formula & symmetry & method & E_coh (SOC) [eV atom⁻¹] \\
\hline
Y2MgHfO6 & R3 & r2SCAN meta-GGA & 6.92 \\
Rb2PtS2 & Cmc2_1, No. 36 & r2SCAN+rVV10 & 3.73 \\
Cu2Ta4O11 & C2/c, No. 15 & r2SCAN meta-GGA & 6.66 \\
K2ZrWN4 & I-4, No. 82 & r2SCAN meta-GGA & 5.24 \\
Ca2PtN2 & I4/mmm, No. 139 & r2SCAN meta-GGA & 4.63 \\
K4OsO4 & I4/m, No. 87 & r2SCAN meta-GGA & 3.98 \\
K2TaH7 & C2/c, No. 15 & r2SCAN meta-GGA & 2.87 \\
Rb2Li2HfS4 & C2/m, No. 12 & r2SCAN meta-GGA & 4.14 \\
ZnTa2(P2O7)3 & P2_1/c, No. 14 & r2SCAN meta-GGA & 5.71 \\